r²SCAN run on Al2WO5 (Pnnm) finished: volume of the conventional unit cell (32 atoms) = 379.8 Å³